We ran r2SCAN on rhombohedral Cs$_{2}$PbHf$_{2}$O$_{6}$ (R3) and found that its total magnetic moment is 0.00 μB per formula unit.